{"formula": "MoNiP", "sg": "Pnma", "xc": "PBE", "volume of the unit cell [Å³]": 148.8, "number of formula units Z": 4}
{"formula": "LaInScAlO6", "sg": "I-4", "xc": "SevenNet-l3i5 (machine-learned potential)", "unit cell volume (20 atoms) [Å³]": 235.4}
{"formula": "6H-perovskite Ba3ZrIr2O9", "xc": "r²SCAN", "cell volume (Z = 2) [Å³]": 418.2, "volume per atom [Å³]": 13.94}
{"formula": "BaSrAg2Au2Sn2Se8", "sg": "P2", "xc": "PET-MAD-S 1.6 (machine-learned potential)", "unit cell volume [Å³]": 450.2, "number of formula units Z": 1, "volume per atom [Å³]": 28.14}
{"formula": "Rh2AuAl", "sg": "P4/mmm", "xc": "PBEsol", "cell volume (4 atoms) [Å³]": 57.61, "volume per atom [Å³]": 14.40}
{"formula": "Ta8W3Re5S2", "sg": "P4mm", "xc": "r2SCAN+rVV10", "conventional cell volume [Å³]": 290.0, "number of formula units Z": 1}
{"formula": "Ti2Pt2Ni2InAl", "sg": "P-4m2", "xc": "r2SCAN+SOC", "cell volume V [Å³]": 117.1, "number of formula units Z": 1}
{"formula": "BeAlThN3", "sg": "Cmcm", "xc": "PBE", "unit-cell volume (Z = 4) [Å³]": 254.6}
{"formula": "MgCr2O4", "sg": "P2/m", "xc": "r2SCAN+U", "unit cell volume [Å³]": 70.98, "number of formula units Z": 1, "volume per atom [Å³]": 10.14}
{"formula": "Mg2Ti2Pt3", "sg": "I4/mmm", "xc": "PBEsol", "unit cell volume (Z = 2) [Å³]": 225.4, "volume per atom [Å³]": 16.10}
{"formula": "In4P3Sb", "sg": "I-42m", "xc": "PBEsol", "conventional cell volume [Å³]": 439.4, "number of formula units Z": 2}
{"formula": "LaEuPd2", "sg": "Amm2", "xc": "r²SCAN", "volume of the unit cell [Å³]": 201.8, "number of formula units Z": 2, "volume per atom [Å³]": 25.22}
{"formula": "W2C", "sg": "P-31m", "xc": "mBEEF", "conventional cell volume [Å³]": 109.8, "number of atoms in the cell": 9, "volume per atom [Å³]": 12.20}
{"formula": "GdScAl2", "sg": "P4/mmm", "xc": "r²SCAN", "unit cell volume (4 atoms) [Å³]": 86.20}
{"formula": "ScAu2Zn", "sg": "Fm-3m", "xc": "r2SCAN+D3(BJ)-ATM+SOC", "volume of the conventional unit cell (16 atoms) [Å³]": 273.4, "volume per atom [Å³]": 17.09}
{"formula": "GaHfV2N2", "sg": "P6_3/mmc", "xc": "r²SCAN", "unit-cell volume (12 atoms) [Å³]": 146.0, "volume per atom [Å³]": 12.17}
{"formula": "Ag2TeCl6", "sg": "R-3", "xc": "r2SCAN+D3(BJ)", "conventional cell volume (hexagonal axes, 27 atoms) [Å³]": 673.4, "volume per atom [Å³]": 24.94}
{"formula": "PbZr3C2Ge2", "sg": "Cmm2", "xc": "SevenNet-0 (machine-learned potential)", "remark": "doubtful: it relaxed to a cell whose proportions differ from the given one's by over 8%", "unit cell volume (16 atoms) [Å³]": 356.2}
{"formula": "V8Cr4Ni3Si", "sg": "Cmmm", "xc": "r²SCAN", "unit-cell volume [Å³]": 396.5, "number of formula units Z": 2, "volume per atom [Å³]": 12.39}
{"formula": "PdAu2Sn4", "sg": "C2/m", "xc": "PBEsol", "unit cell volume (14 atoms) [Å³]": 315.7, "volume per atom [Å³]": 22.55}
{"formula": "Sn4RuP4", "sg": "P1", "xc": "r²SCAN", "volume of the unit cell [Å³]": 199.1, "number of formula units Z": 1}
{"formula": "CaZnCl4", "sg": "I4_1/a", "xc": "r2SCAN+D3(BJ)-ATM", "volume of the unit cell [Å³]": 552.8, "number of atoms in the cell": 24}
{"formula": "Y2Hf2O7", "sg": "C2/m", "xc": "r²SCAN", "unit cell volume (Z = 2) [Å³]": 355.6}
{"formula": "ZrTaFe7", "sg": "Cm", "xc": "PBEsol", "conventional cell volume (Z = 2) [Å³]": 227.1, "volume per atom [Å³]": 12.62}